Compound	Symmetry	System	Functional	Remark	Result
C8H7CuIN3	P-1	-	r²SCAN+rVV10	-	E_form -0.04 eV per atom
Pb(OH)Br	Pnma	p-type carriers	HSE06 + spin-orbit coupling	-	Seebeck coefficient (1e+18 cm⁻³ doping, 600 K) 716 uV/K; Seebeck coefficient (1e+19 cm⁻³ doping, 600 K) 517 uV/K; Seebeck coefficient (1e+20 cm⁻³ doping, 600 K) 320 uV/K; Seebeck coefficient (1e+21 cm⁻³ doping, 600 K) 136 uV/K
MgHg₃S₂Te₂	R3m	(0001) in-plane biaxial strain of -2%	MACE-MPA-0 (machine-learned potential)	without LO-TO splitting	ω_max(Γ) 259 cm^-1
Mn2InN	R-3m	neutral In vacancy, In-rich	r²SCAN	-	E_f 0.55 eV